Calculated properties

crystal, symmetry, system, functional, remark, result
tetragonal Al2 Mg1 N4 Si1, #121, V(Al), r2SCAN with HSE06 band edges, -, number of unpaired spins in charge state -2 1; number of unpaired spins in charge state -3 0.00
MgSiO3, Pna21, -, r2SCAN + spin-orbit coupling, -, hole-band spin splitting 0.00 meV; spin splitting Δ_CB 0.00 meV
tetragonal Cu1 Mg4 Rh1, #97, -, PBEsol, -, lattice constant a 6.316 Å; length of lattice vector c 5.361 Å; ρ 4.094 g/cm^3; average nearest-neighbor distance 2.685 Å
"amorphous Zr–Si–B alloy (79 at.% Zr, 8 at.% Si and 13 at.% B)", -, -, r2SCAN, a learned potential made the glass; this method failed its lab check, combined electronic and vibrational thermal conductivity at 100 K 1.81 W m-1 K-1; combined electronic and vibrational thermal conductivity at 150 K 2.55 W m-1 K-1; combined electronic and vibrational thermal conductivity at 200 K 3.27 W m-1 K-1; combined electronic and vibrational thermal conductivity at 250 K 3.98 W m-1 K-1; combined electronic and vibrational thermal conductivity at 400 K 6.13 W m-1 K-1; combined electronic and vibrational thermal conductivity at 500 K 7.59 W m-1 K-1